AlOF [R3m] was studied in r2SCAN+rVV10, where its cell volume V (hexagonal axes) equals 93.69 Å³ and its number of atoms in the cell equals 9.
Within r²SCAN, cubic perovskite SrNbO<sub>3</sub> [Pm-3m] is found to have a cell volume V of 65.85 Å³ and a number of atoms in the cell of 5.
Within r²SCAN, Co<sub>8</sub>Al [I4/mmm] is found to have a cell volume V (Z = 2) of 199.4 Å³.
Within r²SCAN, half-Heusler MnNiSb is found to have a cell volume V (Z = 4) of 204.4 Å³.
Sc<sub>2</sub>SeP [R-3m] was studied in GGA-PBEsol, where its cell volume V (hexagonal axes, 12 atoms) equals 226.9 Å³.
SrI<sub>2</sub>Br<sub>4</sub> [I4/mcm] was studied in r2SCAN+rVV10, where its cell volume V (28 atoms) equals 1014 Å³.
Within r²SCAN, In<sub>2</sub>Ti<sub>4</sub>N<sub>5</sub> [P-3m1] is found to have a cell volume V of 136.2 Å³, a number of formula units Z of 1 and a volume per atom of 12.38 Å³.
Ga<sub>2</sub>IrO<sub>5</sub> [C2/c] was studied in r2SCAN+rVV10, where its cell volume V (32 atoms) equals 316.5 Å³.
Within r²SCAN, face-centered cubic Tm is found to have a cell volume V of 120.4 Å³, a number of atoms in the cell of 4 and a volume per atom of 30.11 Å³.
BaSrZrO4 [P-31m] was studied in r²SCAN, where its cell volume V (Z = 2) equals 233.8 Å³.
Within r²SCAN, MnAlC<sub>2</sub> [P6<sub>3</sub>/mmc] is found to have a cell volume V (Z = 2) of 68.80 Å³.
Nb<sub>3</sub>C<sub>2</sub> [R-3m] was studied in r2SCAN+rVV10, where its cell volume V (hexagonal axes) equals 193.7 Å³ and its number of atoms in the cell equals 15.